DFT results

r²SCAN+rVV10 gives CaY2Sb2 (space group P4/mbm) an average interband ε₂ between 800 and 2500 nm of 17.
r2SCAN gives orthorhombic Pd₂LaSi (space group Pnma, orthorhombic) an absorption cross section per unit volume of a small sphere in water from 400 to 700 nm of 16 μm²/μm³ and an absorption cross section per unit volume of a small sphere in water from 700 to 1350 nm of 4.5 μm²/μm³.
r²SCAN+U predicts that triclinic Ni₄CuLa₅Sr₅O₂₀ (space group P1, triclinic) has a magnetization of 0.051 T.
revPBE gives orthorhombic Mo₂BC (space group Cmcm, orthorhombic) an elastic stiffness constant C33 of 546 GPa, an elastic stiffness constant C44 of 169 GPa and an elastic stiffness constant C66 of 174 GPa.
r2SCAN gives monoclinic Sn₃CuLa₂ (space group Cm, monoclinic) a density of states at the Fermi level of 0.59 per eV per atom.
r2SCAN predicts that tetragonal SnPt₂SrSb (space group P4/nmm, tetragonal) has a plasma frequency of 4.83 eV, an rms Fermi velocity ⟨v_F²⟩^(1/2) of 6.85 ×10⁵ m/s, a product of electrical resistivity ρ and carrier mean free path λ of 15.5 ×10⁻¹⁶ Ω m², a min. plasma freq. of 4.19 eV, a largest intraband plasma frequency of 5.13 eV and a product of resistivity and electron mean free path along the most favourable axis of 13.3 ×10⁻¹⁶ Ω m².
HSE06 predicts that hexagonal GaTiB (space group P6̄m2, hexagonal) (ε_biax = +1% in the (0001) plane) has a frequency of the lowest Γ-point optical mode (negative values denote imaginary frequencies) of 61.15 1/cm.
r2SCAN predicts that ν-DyBO₃ has an elastic tensor component C44 of 43.9 GPa, an elastic tensor component C55 of 71.5 GPa, an elastic tensor component C66 of 59.6 GPa, an elastic tensor component C14 of 4.4 GPa, an elastic tensor component C15 of -51.1 GPa and an elastic tensor component C16 of -52.7 GPa.
r2SCAN predicts that orthorhombic GaCu₂Y₃ (space group Cmcm, orthorhombic) (remark: the magnetic order is undecided) has a magnetization M of 0.1 Bohr magnetons per atom.
r²SCAN+rVV10 gives Fm-3m Au(111) on P63/mmc InGaO3(0001) a minimum distance across the interface d_min of 2.29 Å and an interface dipole Δ of 0.575 eV.
r2SCAN predicts that chalcopyrite ZnSiN₂ has an avg. on-site spring constant k of Zn of 169 N/m, an avg. on-site spring constant k of Si of 551 N/m and an avg. on-site spring constant k of N of 380 N/m.
HSE06 gives a V_Ra× center in tetragonal AgRaLiAs₂ (space group I4̄m2, tetragonal) (25 atoms per supercell) a N(E) within ~0.4 eV of E_F of 0.216 states/eV per atom.